Computed values

When tetragonal zircon bismuth orthovanadate (+2.25% (001) biaxial strain, out-of-plane dimension fixed) is calculated with vdW-DF-cx, the lowest optical phonon frequency at Γ (imaginary shown as negative) is 68.94 1/cm.